Ag2O (argentous oxide) in Imma
functional: r²SCAN
lattice constant a: 7.293 Å
lattice constant b: 8.484 Å
lattice constant c: 3.193 Å
density: 7.790 g/cm³
mean distance to the nearest neighbour: 2.141 Å
experiment: Ag2O (cubic, Pn-3m): density 7.2 g/cm³ (298 K)